crystal; symmetry; theory; E_mix (ref. BN and AlN, both F-43m) [meV per atom]
AlB3N4; P-43m, cubic; DFT (LDA); 290.0
Al3BN4; P-43m, cubic; TPSS; 216.3